BaYAgSe3 (Cmcm), holes by HSE06 with spin–orbit coupling → Seebeck coefficient at 900 K and a carrier concentration of 1e+18 cm⁻³ 624 μV/K, Seebeck coefficient at 900 K and a carrier concentration of 1e+19 cm⁻³ 427 μV/K, Seebeck coefficient at 900 K and a carrier concentration of 1e+20 cm⁻³ 241 μV/K, Seebeck coefficient at 900 K and a carrier concentration of 1e+21 cm⁻³ 94 μV/K